First-principles data

Co1 Pa1 Rb1 S3 [No. 63] by DFT (r2SCAN) => total magnetic moment per atom 0.17 μB per atom